Calculated properties

| crystal | space group | functional | result |
|---|---|---|---|
| As2Te | P-3m1, trigonal | r²SCAN+D4, with independent particles | film's extinction coefficient k at 193 nm 1.89; film's refractive index n at 193 nm 0.92 |
| Ti3Mo3B4 | Amm2 | r²SCAN, with independent particles | film's extinction coefficient k at 193 nm 2.39; film's refractive index n at 193 nm 1.82; thickness for an optical density of 3 at 193 nm 44 nm |
| Ba2Zn | I4/mmm, tetragonal | r²SCAN, with independent particles | film's extinction coefficient k at 193 nm 1.10; film's refractive index n at 193 nm 0.56 |
| ordered LiInTe0.5S1.5 | C2, monoclinic | r²SCAN+rVV10 with the gap of HSE06, with independent particles | film's extinction coefficient k at 193 nm 1.68; film's refractive index n at 193 nm 2.36 |
| Gd2Ni2Al | Immm, orthorhombic | r²SCAN, with independent particles | film's extinction coefficient k at 193 nm 1.79; film's refractive index n at 193 nm 1.32; thickness for an optical density of 3 at 193 nm 61 nm |